Task: estimate the G₀W₀@r²SCAN result for triclinic bismuth(III) azide (Bi(N₃)₃) [P1̄, No. 2].
Answer: calculated E_g^QP (G₀W₀) 3.84 eV